First-principles data

Ca2BiSb2 (Immm), +2.4% biaxial strain in the (100) plane, other dimensions held by PET-MAD-S 1.6 (machine-learned potential) → strain-induced change in total energy 10.03 meV/atom, average of the two in-plane principal stresses (tension taken as positive) 2.096 GPa
InGe2Te3 (Immm, #71), -1.5% biaxial strain in the (001) plane by PET-OMat-S (machine-learned potential) → strain-induced change in total energy 3.663 meV/atom, average of the two in-plane principal stresses (tension taken as positive) -1.385 GPa
Al2CuNiIr2 (P4mm, #99), -2.4% uniaxial strain along [110] by MACE-MPA-0 (machine-learned potential) → strain-induced change in total energy 5.753 meV/atom, uniaxial stress (+ tensile, − compressive) -5.829 GPa
Cd2K2STeSe (Cm, #8), -0.75% biaxial strain in the (001) plane by r²SCAN → strain-induced change in total energy 0.528 meV/atom, average of the two in-plane principal stresses (tension taken as positive) -0.270 GPa